Simulation summary

Calculations on Ir3TeS (space group R3) with DFT-r2SCAN yield a unit cell volume (hexagonal axes) of 268.9 Å³ and a number of atoms in the cell of 15.